First-principles data

| Formula | Space group | Functional | Remark | Total magnetic moment [μB/formula unit] |
|---|---|---|---|---|
| intermetallic TiRuCoCu | Pmmm | PBEsol | another spin order may be lower | 1.32 |
| Ca4AsCl5 | C2/m | r2SCAN+rVV10 | - | 0.00 |
| intermetallic BaIr2Co | R3m | PBEsol | another spin order may be lower | 1.93 |
| copper iron antimonide CuFeSb | P4/nmm | r2SCAN+rVV10 | - | 2.60 |
| copper nickel palladium oxide Cu3NiPd2O6 | Pmna | r2SCAN | - | 0.00 |
| Li4Fe4P2SbAs | I4mm | PBE | another spin order may be lower | 0.87 |
| CuBe3AlO5 | R-3m | r2SCAN | - | 0.00 |
| barium osmium cobalt oxide Ba2OsCoO6 | Fm-3m | PBEsol+SOC | not the ground state | 3.83 |